First-principles data

Hf2AlGe (P21/m, #11) | r2SCAN | unscreened Drude ħω_p 3.89 eV | smallest eigenvalue of the unscreened plasma frequency tensor 2.95 eV | position of the lowest plasmon resonance 17.64 eV | percentage of solar radiation absorbed by an opaque slab 49 % | visible light transmission (VLT) through a 10 nm film 25 % | hyperbolic bandwidth 0.00 eV
CaYPd2 (Fm-3m, #225) | r2SCAN | cell volume per atom 21.3 Å³ per atom
ordered Na0.5Li0.5TaS2 (P-3m1, #164) | r2SCAN | calculated minimum vertical gap between the valence and conduction bands 1.68 eV | calculated energy gap including spin-orbit interaction 0.78 eV
TlCe2CuS4 (Cmcm, #63) | r2SCAN | cell volume per atom 25.4 Å³ per atom
BaC4O4 (I41/amd, #141) | PBEsol (remark: doubtful) | electron band mass 4.94 m₀
Zr4Mn2Ge5 (Ibam, #72) | r2SCAN | net magnetization 0.00 μB per atom
Ba2WO5 (Pnma), W 4f core level, reference: tungsten, in space group 229 | r2SCAN | BE relative to the VBM 33.00 eV | ΔBE 1.60 eV | initial-state CLS 0.04 eV | final-state screening contribution to the chemical shift 1.56 eV
Zn2SiO4-III (Pnma), Zn 2p core level, reference: zinc, in space group 194 | r2SCAN | BE relative to the VBM 1019.87 eV | ΔBE -1.93 eV | initial-state CLS -4.47 eV | final-state screening contribution to the chemical shift 2.54 eV